Formula, Symmetry, Theory, Result
YNi2InO7, Imma, r2SCAN+U, unit cell volume (Z = 4) 457.6 Å³
Pt2ZnAl, P4/mmm, r²SCAN, cell volume V 57.04 Å³; number of formula units Z 1
orthorhombic CuGeO3, Pmma, r²SCAN, cell volume (Z = 2) 121.5 Å³
ZnSe, -, PBEsol, volume of the conventional unit cell (Z = 4) 178.5 Å³
C18H18Br2O10, P-1, r2SCAN+rVV10, unit cell volume (Z = 1) 471.8 Å³
RbClF, I4/mmm, TPSS, cell volume V 318.2 Å³; number of atoms in the cell 12
Al4BeTe7, C2, r²SCAN, cell volume (Z = 2) 735.4 Å³
Sr2HfNbSe6, P4/mmm, r²SCAN, unit-cell volume (10 atoms) 270.4 Å³